DFT results

Formula  Symmetry  System  Functional  Remark  Result
zircon-type HfSiO4  -  titanium–hydrogen complex (Ti_Hf–H_i)  hybrid DFT (HSE06)  -  spin magnetic moment in the +1 charge state 0 μB; spin magnetic moment in the 0 charge state 1 μB; spin magnetic moment in the -2 charge state 1 μB; spin magnetic moment in the -3 charge state 2 μB
diamond-cubic Ge  Fd-3m, No. 227  antimony–hydrogen complex (Sb_Ge–H_i)  hybrid DFT (HSE06)  -  spin magnetic moment in the 0 charge state 0 μB
m-HfO2  -  calcium–yttrium complex (Ca_Hf–Y_Hf)  hybrid DFT (HSE06)  the host may rearrange around Ca_Hf–Y_Hf(-1)  spin magnetic moment in the -1 charge state 0 μB
HfZrO4  Pc  Ta on Hf's site next to Y on Zr's site, an ordered alloy  hybrid DFT (HSE06)  -  spin magnetic moment in the +1 charge state 1 μB; spin magnetic moment in the 0 charge state 0 μB; spin magnetic moment in the -1 charge state 1 μB